Task: estimate the r2SCAN+rVV10 result for Cs2HgBr3Cl [Immm].
Answer: electron DOS effective mass 0.56 m₀, conduction-band effective DOS at 300 K 1e+19 per cm³, energy separation to the next conduction band 3.27 eV, effective mass of holes 0.66 m₀, mdh* 1.6 m₀ and effective valence band density of states (300 K) 5.3e+19 per cm³

Task: estimate the r2SCAN result for CeRhAs [Pnma].
Answer: electron DOS effective mass 8.7 m₀, conduction-band effective DOS at 300 K 6.5e+20 per cm³, energy of the next same-spin conduction band above the lowest conduction band 0.00 eV, effective mass of holes 2.1 m₀, mdh* 3.7 m₀ and effective valence band density of states (300 K) 1.8e+20 per cm³

Q: What does r2SCAN+rVV10 give for CsTmZnSe₃ [Cmcm]?
A: The electron DOS effective mass is 0.83 m₀, the conduction-band effective DOS at 300 K is 1.9e+19 per cm³, the energy separation to the next conduction band is 0.28 eV, the effective mass of holes is 0.64 m₀, the mdh* is 1.1 m₀ and the effective valence band density of states (300 K) is 3e+19 per cm³.

Task: estimate the r2SCAN result for HgGe(PO₄)₂ [C2/m].
Answer: electron DOS effective mass 0.54 m₀, conduction-band effective DOS at 300 K 9.8e+18 per cm³, energy separation to the next conduction band 2.90 eV, effective mass of holes 1.6 m₀, mdh* 1.9 m₀ and effective valence band density of states (300 K) 6.7e+19 per cm³

Task: estimate the r2SCAN result for SrCu₂(TeO₃)₂Cl₂ [P2₁].
Answer: electron DOS effective mass 3.7 m₀, conduction-band effective DOS at 300 K 1.8e+20 per cm³, energy of the next same-spin conduction band above the lowest conduction band 0.04 eV, exchange splitting between the conduction band minima of the two spin channels 0.27 eV, effective mass of holes 8.7 m₀ and mdh* 5.0 m₀

Q: What does r2SCAN give for GaAsO₄·H₂O [C2/c]?
A: The electron DOS effective mass is 0.42 m₀, the conduction-band effective DOS at 300 K is 6.8e+18 per cm³, the energy separation to the next conduction band is 2.23 eV, the effective mass of holes is 2.4 m₀, the mdh* is 2.2 m₀ and the effective valence band density of states (300 K) is 8.3e+19 per cm³.

Q: What does r2SCAN+U+rVV10 give for V2(OH)2BrCl [P3m1]?
A: The electron DOS effective mass is 1.5 m₀, the conduction-band effective DOS at 300 K is 4.7e+19 per cm³, the energy of the next same-spin conduction band above the lowest conduction band is 0.25 eV, the effective mass of holes is 24 m₀, the mdh* is 16 m₀ and the effective valence band density of states (300 K) is 1.5e+21 per cm³.

Q: What does r2SCAN+rVV10 give for C₁₀H₁₀Cl₂N₂O₂ [P2₁]?
A: The electron DOS effective mass is 9.4 m₀, the conduction-band effective DOS at 300 K is 7.2e+20 per cm³, the energy separation to the next conduction band is 0.00 eV, the effective mass of holes is 4.2 m₀, the mdh* is 8.9 m₀ and the effective valence band density of states (300 K) is 6.7e+20 per cm³.

Q: What does r2SCAN+U give for MnTcO₄Cl [C2/m]?
A: The electron DOS effective mass is 6.4 m₀, the conduction-band effective DOS at 300 K is 4e+20 per cm³, the energy of the next same-spin conduction band above the lowest conduction band is 0.02 eV, the effective mass of holes is 8.5 m₀, the mdh* is 7.6 m₀ and the effective valence band density of states (300 K) is 5.2e+20 per cm³.

Task: estimate the r2SCAN result for Na₂CaHfSe₄ [P2/m].
Answer: electron DOS effective mass 1.2 m₀, conduction-band effective DOS at 300 K 3.5e+19 per cm³, energy separation to the next conduction band 1.36 eV, effective mass of holes 0.58 m₀, mdh* 1.0 m₀ and effective valence band density of states (300 K) 2.6e+19 per cm³

Q: What does r2SCAN+rVV10 give for Tl₂NpGeSe₄ [P2/m]?
A: The electron DOS effective mass is 7.7 m₀, the conduction-band effective DOS at 300 K is 5.3e+20 per cm³, the energy of the next same-spin conduction band above the lowest conduction band is 0.00 eV, the effective mass of holes is 0.46 m₀, the mdh* is 0.53 m₀ and the effective valence band density of states (300 K) is 9.7e+18 per cm³.

Task: estimate the r2SCAN result for LiAgSiF₆ [P3̄1c].
Answer: electron DOS effective mass 0.66 m₀, conduction-band effective DOS at 300 K 1.3e+19 per cm³, energy separation to the next conduction band 1.07 eV, effective mass of holes 5.7 m₀, mdh* 26 m₀ and effective valence band density of states (300 K) 3.4e+21 per cm³

Q: What does r2SCAN give for CsWO2F3 [Imma]?
A: The electron DOS effective mass is 5.8 m₀, the conduction-band effective DOS at 300 K is 3.5e+20 per cm³, the energy separation to the next conduction band is 0.03 eV, the effective mass of holes is 4.5 m₀, the mdh* is 7.6 m₀ and the effective valence band density of states (300 K) is 5.2e+20 per cm³.

Q: What does r2SCAN give for SrAg₂P₄O₁₂ [P4/nbm]?
A: The electron DOS effective mass is 0.50 m₀, the conduction-band effective DOS at 300 K is 8.8e+18 per cm³, the energy separation to the next conduction band is 1.34 eV, the effective mass of holes is 3.2 m₀, the mdh* is 4.7 m₀ and the effective valence band density of states (300 K) is 2.6e+20 per cm³.

Task: estimate the r2SCAN result for Li₃BiZn₂O₆ [C2/m].
Answer: electron DOS effective mass 0.50 m₀, conduction-band effective DOS at 300 K 8.7e+18 per cm³, energy separation to the next conduction band 4.01 eV, effective mass of holes 3.1 m₀, mdh* 7.3 m₀ and effective valence band density of states (300 K) 4.9e+20 per cm³

Q: What does r2SCAN+rVV10 give for Cs₃NpSe₄ [Cmmm]?
A: The electron DOS effective mass is 3.5 m₀, the conduction-band effective DOS at 300 K is 1.7e+20 per cm³, the energy of the next same-spin conduction band above the lowest conduction band is 0.02 eV, the effective mass of holes is 1.2 m₀, the mdh* is 1.6 m₀ and the effective valence band density of states (300 K) is 4.9e+19 per cm³.

Q: What does r2SCAN give for Ca₂BiHfO₆ [R3]?
A: The electron DOS effective mass is 8.4 m₀, the conduction-band effective DOS at 300 K is 6.1e+20 per cm³, the energy of the next same-spin conduction band above the lowest conduction band is 3.77 eV, the effective mass of holes is 4.4 m₀, the mdh* is 8.4 m₀ and the effective valence band density of states (300 K) is 6.1e+20 per cm³.

Task: estimate the r2SCAN result for LiSeH [Ama2].
Answer: electron DOS effective mass 0.47 m₀, conduction-band effective DOS at 300 K 8e+18 per cm³, energy separation to the next conduction band 0.27 eV, effective mass of holes 0.90 m₀, mdh* 1.1 m₀ and effective valence band density of states (300 K) 2.7e+19 per cm³

Task: estimate the r2SCAN+U result for manganese metastannate [R3̄c].
Answer: electron DOS effective mass 0.27 m₀, conduction-band effective DOS at 300 K 3.5e+18 per cm³, energy of the next same-spin conduction band above the lowest conduction band 2.52 eV, effective mass of holes 3.1 m₀, mdh* 6.7 m₀ and effective valence band density of states (300 K) 4.3e+20 per cm³

Q: What does r2SCAN+rVV10 give for LaBiO₂Br₂ [P4mm]?
A: The electron DOS effective mass is 0.29 m₀, the conduction-band effective DOS at 300 K is 4e+18 per cm³, the energy separation to the next conduction band is 1.52 eV, the effective mass of holes is 1.7 m₀, the mdh* is 3.1 m₀ and the effective valence band density of states (300 K) is 1.4e+20 per cm³.

Task: estimate the r2SCAN+U result for LiFe(SO₄)₂ [P2₁].
Answer: electron DOS effective mass 25 m₀, conduction-band effective DOS at 300 K 3.1e+21 per cm³, energy of the next same-spin conduction band above the lowest conduction band 0.04 eV, effective mass of holes 4.0 m₀, mdh* 4.7 m₀ and effective valence band density of states (300 K) 2.6e+20 per cm³

Q: What does r2SCAN+U give for Tl₂UCl₆ [C2/m]?
A: The electron DOS effective mass is 15 m₀, the conduction-band effective DOS at 300 K is 1.4e+21 per cm³, the energy of the next same-spin conduction band above the lowest conduction band is 0.00 eV, the exchange splitting between the conduction band minima of the two spin channels is 0.88 eV, the effective mass of holes is 13 m₀ and the mdh* is 7.3 m₀.

Q: What does r2SCAN+rVV10 give for C12H12MnN10O2 [P21/c]?
A: The electron DOS effective mass is 3.6 m₀, the conduction-band effective DOS at 300 K is 1.7e+20 per cm³, the energy of the next same-spin conduction band above the lowest conduction band is 0.01 eV, the mdh* is 19 m₀, the effective valence band density of states (300 K) is 2.1e+21 per cm³ and the spacing between the uppermost valence band and the next one of like spin is 0.23 eV.

Task: estimate the r2SCAN+rVV10 result for C₃₀H₁₄CuF₈O₄ [P1̄].
Answer: electron DOS effective mass 11 m₀, conduction-band effective DOS at 300 K 9.5e+20 per cm³, energy of the next same-spin conduction band above the lowest conduction band 0.74 eV, exchange splitting between the conduction band minima of the two spin channels 0.71 eV, effective mass of holes 23 m₀ and mdh* 8.6 m₀

Q: What does r2SCAN+rVV10 give for RbLiNpTe₃ [Cmcm]?
A: The electron DOS effective mass is 11 m₀, the conduction-band effective DOS at 300 K is 8.7e+20 per cm³, the energy of the next same-spin conduction band above the lowest conduction band is 0.00 eV, the effective mass of holes is 2.4 m₀, the mdh* is 3.2 m₀ and the effective valence band density of states (300 K) is 1.5e+20 per cm³.

Q: What does r2SCAN+U give for Mg₂NiSbO₆ [P2₁/m]?
A: The electron DOS effective mass is 1.1 m₀, the conduction-band effective DOS at 300 K is 2.9e+19 per cm³, the energy of the next same-spin conduction band above the lowest conduction band is 1.23 eV, the exchange splitting between the conduction band minima of the two spin channels is 2.04 eV, the effective mass of holes is 2.6 m₀ and the mdh* is 1.9 m₀.

Task: estimate the r2SCAN result for SrLaTcN₄ [P2₁/m].
Answer: electron DOS effective mass 2.5 m₀, conduction-band effective DOS at 300 K 9.8e+19 per cm³, energy separation to the next conduction band 0.34 eV, effective mass of holes 7.0 m₀, mdh* 7.9 m₀ and effective valence band density of states (300 K) 5.6e+20 per cm³

Q: What does r2SCAN+U give for KAcCoO4 [P21/m]?
A: The electron DOS effective mass is 20 m₀, the conduction-band effective DOS at 300 K is 2.3e+21 per cm³, the energy of the next same-spin conduction band above the lowest conduction band is 0.00 eV, the effective mass of holes is 28 m₀, the mdh* is 16 m₀ and the effective valence band density of states (300 K) is 1.7e+21 per cm³.

Q: What does r2SCAN give for barium hexafluorotitanate [Fm3̄m]?
A: The electron DOS effective mass is 26 m₀, the conduction-band effective DOS at 300 K is 3.3e+21 per cm³, the energy separation to the next conduction band is 0.00 eV, the effective mass of holes is 14 m₀, the mdh* is 37 m₀ and the effective valence band density of states (300 K) is 5.7e+21 per cm³.

Q: What does r2SCAN+rVV10 give for C₄H₉NO₂S [P1̄]?
A: The electron DOS effective mass is 6.4 m₀, the conduction-band effective DOS at 300 K is 4e+20 per cm³, the energy separation to the next conduction band is 0.10 eV, the effective mass of holes is 3.8 m₀, the mdh* is 5.4 m₀ and the effective valence band density of states (300 K) is 3.1e+20 per cm³.

Task: estimate the r2SCAN+rVV10 result for C₁₃H₁₄BrNO₃ [C2].
Answer: electron DOS effective mass 3.7 m₀, conduction-band effective DOS at 300 K 1.8e+20 per cm³, energy separation to the next conduction band 0.13 eV, effective mass of holes 9.1 m₀, mdh* 7.1 m₀ and effective valence band density of states (300 K) 4.8e+20 per cm³

Task: estimate the r2SCAN+rVV10 result for SmAsTe [Pnma].
Answer: electron DOS effective mass 0.31 m₀, conduction-band effective DOS at 300 K 4.4e+18 per cm³, energy separation to the next conduction band 0.00 eV, effective mass of holes 0.36 m₀, mdh* 1.1 m₀ and effective valence band density of states (300 K) 3e+19 per cm³